DFT results

According to HSE06 hybrid DFT, Pb4HgSe2Te3 in R3m has a unit cell volume (hexagonal axes) of 949.5 Å³ and a number of atoms in the cell of 30.
At the r2SCAN-L level, pyrite-type GeN₂ shows a unit cell volume of 104.0 Å³ and a number of atoms in the cell of 12.
According to SG4, GeSi3 in R-3 has a cell volume V (hexagonal axes) of 439.2 Å³ and a number of formula units Z of 6.
At the rev-vdW-DF2 level, ZnSe in Fm-3m shows a unit cell volume (8 atoms) of 152.3 Å³.